First-principles data

Q: What does r2SCAN give for monoclinic BaPd2SnSb (space group P2_1/m)?
A: The abs. cross section per particle volume (small sphere in water, 400–700 nm) is 32 μm²/μm³ and the abs. cross section per particle volume (small sphere in water, 700–1350 nm) is 6.5 μm²/μm³.

Q: What does r2SCAN give for orthorhombic Sc5HfZn6 (space group Cmmm)?
A: The mean atomic volume is 18.3 A^3/atom.

Q: What does r2SCAN give for La2Pd5Cu2Ag (space group P4/mbm)?
A: The n(La 5d) per atom summed over filled states is 2.1, the centre of gravity of the occupied La 5d states with respect to the Fermi energy is -3.28 eV, the n(La 4f) per atom summed over filled states is 0.2, the centre of gravity of the occupied La 4f states with respect to the Fermi energy is -2.59 eV, the n(Pd 4d) per atom summed over filled states is 9.3 and the centre of gravity of the occupied Pd 4d states with respect to the Fermi energy is -3.05 eV.

Task: estimate the r2SCAN result for tetragonal MgRh4Zn2Si (space group P4/mmm) (remark: metallic, and in good metals electrons carry most of the heat).
Answer: electronic thermal conductivity LσT at 300 K (Wiedemann–Franz) 160 W/m-K, bulk/shear modulus ratio 1.99, longitudinal speed of sound 5.84 km/s, speed of sound (transverse waves) 3.20 km/s, average elastic wave velocity vm 3.57 km/s, Debye temperature θD 449 K and κL,min 1.2 W/m-K

Q: What does r2SCAN give for the (101) facet of monoclinic Y3Ti2N4 (space group C2/m)?
A: The E_vac − EF is 2.89 eV.

Task: estimate the r2SCAN+rVV10 result for Ba2Zn2P3 (space group C2/m).
Answer: me* along b 0.22 m0, electron effective mass in a direction tilted 19 degrees from the c axis 1.1 m0 and electron mass in a direction 19° away from the perpendicular to the b–c plane 1.3 m0

Q: What does r2SCAN give for Er2Ni3B6 (space group Cmmm)?
A: The net magnetisation without the 4f contribution is 0.52 μB per formula unit, the magnetization μ₀M without 4f moments is 0.054 T and the percent spin polarization at the Fermi level excluding 4f moments is 15.

Q: What does r2SCAN+rVV10 with HSE06 band edges give for interstitial H in Tl3VSe4 (space group I-43m) (in the growth that favours it most)?
A: The defect formation energy at mid-gap is 1.40 eV.

Q: What does DD-r2SCANH give for triclinic C9H11NO3 (space group P1) (at 2 GPa)?
A: The calculated E_gap is 5.99 eV.

Task: estimate the r2SCAN result for monoclinic ordered Na0.5Li0.5BeF3 (space group C2/c).
Answer: magnitude of the Li quadrupole coupling constant 0.183 MHz, highest NQR transition frequency for Li 0.092 MHz, electric field gradient Vzz at Be -0.24 ×10²¹ V/m², EFG asymmetry parameter η at the Be site 0.13, magnitude of the Be quadrupole coupling constant 0.307 MHz and highest NQR transition frequency for Be 0.154 MHz

Q: What does r2SCAN+rVV10 give for monoclinic Ba2LaAl2Sb4 (space group C2/m)?
A: The n(Ba 5p) per atom summed over filled states is 6.0, the centre of gravity of the occupied Ba 5p states with respect to the Fermi energy is -14.77 eV, the n(La 5d) per atom summed over filled states is 2.1, the n(La 4f) per atom summed over filled states is 0.2, the centre of gravity of the occupied La 4f states with respect to the Fermi energy is -1.99 eV and the n(Al 3p) per atom summed over filled states is 1.9.

Task: estimate the r2SCAN+SOC result for electrons in the conduction band of monoclinic Ba2SrIn2As4 (space group C2/m) (remark: The undoped crystal's own electrons and holes change the coefficient by 10 μV/K or more up to 10¹⁸ per cm³ at 600 K and up to 10¹⁹ at 900 K, and the second set's often at heavier doping and lower temperature too. Those values hang on the gap, and on giving electrons and holes the same relaxation time. r2SCAN usually makes a gap too narrow. HSE06 gives these bands a gap of 0.73 eV).
Answer: thermopower S with 1e+18 carriers/cm³ at 600 K -398 μV K⁻¹, thermopower S with 1e+19 carriers/cm³ at 600 K -350 μV K⁻¹, thermopower S with 1e+20 carriers/cm³ at 600 K -178 μV K⁻¹ and thermopower S with 1e+21 carriers/cm³ at 600 K -30 μV K⁻¹